DFT results

Formula & Space group & Method & Result \\
\hline
Y$_3$AuC & Pnma & r2SCAN & maximum ρλ over the transport axes 47.3 ×10⁻¹⁶ Ω m² \\
SrCu$_2$P$_4$ & Fddd & r2SCAN & maximum ρλ over the transport axes 96.6 ×10⁻¹⁶ Ω m² \\
SrAu2Ge2 & I4/mmm & r2SCAN & maximum ρλ over the transport axes 16.7 ×10⁻¹⁶ Ω m² \\
Cu6CoF12 & P-1 & r²SCAN+U & maximum ρλ over the transport axes 146 ×10⁻¹⁶ Ω m²; current spin polarization -100 % \\
TiPd$_2$Pt$_5$ & Pbam & r2SCAN & maximum ρλ over the transport axes 23.8 ×10⁻¹⁶ Ω m² \\
ZnAl$_2$ & I4/mmm & r2SCAN & maximum ρλ over the transport axes 5.91 ×10⁻¹⁶ Ω m² \\
CaTiIr$_2$Ga & I$\bar{4}$m2 & r2SCAN & maximum ρλ over the transport axes 18.8 ×10⁻¹⁶ Ω m² \\
Sc6Co5Rh & Cmmm & r2SCAN & maximum ρλ over the transport axes 24.9 ×10⁻¹⁶ Ω m²; current spin polarization 1 % \\
Sc$_2$ZrSnB & P4/mmm & r2SCAN & maximum ρλ over the transport axes 24.6 ×10⁻¹⁶ Ω m² \\
SmAuAs2 & Cmce & r2SCAN & maximum ρλ over the transport axes 258 ×10⁻¹⁶ Ω m² \\
LaFeSiN & P4/nmm & r2SCAN & maximum ρλ over the transport axes 36.9 ×10⁻¹⁶ Ω m²; current spin polarization 65 % \\
Ni$_9$GaSb$_2$ & P4/mmm & r2SCAN & maximum ρλ over the transport axes 37.8 ×10⁻¹⁶ Ω m² \\